First-principles data

Ca₂NiWO₆ (P2₁/c) by r²SCAN+U -> C_v(50 K) 25 J/(mol K), C_v(100 K) 79 J/(mol K), C_v(200 K) 156 J/(mol K), C_v(298 K) 194 J/(mol K), C_v(600 K) 232 J/(mol K), C_v(1000 K) 243 J/(mol K)
SrCaCu₂F₈ (I4̄) by r2SCAN meta-GGA -> C_v(50 K) 60 J/(mol K), C_v(100 K) 139 J/(mol K), C_v(200 K) 227 J/(mol K), C_v(298 K) 260 J/(mol K), C_v(600 K) 288 J/(mol K), C_v(1000 K) 295 J/(mol K)
Rb₃OI (P6₃/mmc) by r²SCAN+rVV10 -> C_v(50 K) 77.0 J/(mol K), C_v(100 K) 101.5 J/(mol K), C_v(200 K) 116.5 J/(mol K), C_v(298 K) 121.0 J/(mol K), C_v(600 K) 123.5 J/(mol K), C_v(1000 K) 124.5 J/(mol K)